DFT results

## Ti$_{2}$InN in No. 194
r2SCAN+rVV10 results
unit-cell volume: 113.4 Å³
number of formula units Z: 2

## CeIr$_{2}$B in No. 180
r2SCAN results
unit-cell volume: 194.0 Å³
number of formula units Z: 3

## LiZnAlS$_{3}$ in No. 36
r2SCAN+rVV10 results
unit-cell volume: 467.5 Å³
number of atoms in the cell: 24

## CrB-type PrNi
revPBE+D3 results
unit-cell volume (8 atoms): 171.0 Å³

## vacancy-ordered double perovskite caesium hexachloroplumbate(IV) in No. 225
PBE results
unit-cell volume (36 atoms): 1271 Å³
volume per atom: 35.30 Å³

## Cs$_{3}$AsS$_{3}$ in No. 160
PET-MAD-S 1.6+D3(BJ) (machine-learned potential) results
unit-cell volume (hexagonal axes, 21 atoms): 718.4 Å³
volume per atom: 34.21 Å³

## Zn3CdTe4 in P-43m
PET-MAD-S 1.6 (machine-learned potential) results
unit-cell volume: 240.9 Å³
number of formula units Z: 1
volume per atom: 30.12 Å³

## CaZn2(O2)(PO4)2 in C2/c
r2SCAN results
unit-cell volume (60 atoms): 814.2 Å³

## ordered Zn$_{0.75}$Cd$_{0.25}$S in No. 215
PET-OMat-S (machine-learned potential) results
unit-cell volume: 172.8 Å³
number of atoms in the cell: 8

## L10 NiMn in P4/mmm
LDA results
unit-cell volume (2 atoms): 22.61 Å³
volume per atom: 11.31 Å³

## PdIn$_{14}$Ge$_{6}$S$_{28}$ in No. 2
r2SCANh results
unit-cell volume: 1123 Å³
number of formula units Z: 1

## TaRuAgAl in No. 216
LDA results
unit-cell volume: 243.0 Å³
number of formula units Z: 4